Q: What does r2SCAN give for Fe5PdNi6 (Cmmm)?
A: The total magnetic moment is 18.73 μB/formula unit.

Task: estimate the r2SCAN result for Ni2BaB2 (I4/mmm).
Answer: total magnetic moment 0.00 μB/formula unit

Task: estimate the r2SCAN result for MoP2O7 (C2).
Answer: total magnetic moment 0.00 μB/formula unit

Q: What does PBE give for Ti2SF (P-6m2)?
A: The total magnetic moment is 0.00 μB/formula unit.

Q: What does r2SCAN give for Co3Li5O8 (R-3m) (remark: the magnetic order is undecided)?
A: The total magnetic moment is 2.00 μB/formula unit.

Task: estimate the r2SCAN result for AlMn2B2 MAB phase (remark: other calculations of this phase find no net moment).
Answer: total magnetic moment 0.90 μB/formula unit

Q: What does r2SCAN+rVV10 give for SnHgCs2Se4 (I-42m)?
A: The total magnetic moment is 0.00 μB/formula unit.

Task: estimate the r2SCAN result for Ta3CuS6 (P6_322).
Answer: total magnetic moment 0.00 μB/formula unit